tetragonal GeIn2N4Zn (I-4) by r2SCAN+rVV10 → magnetic moment per formula unit 0.00 μB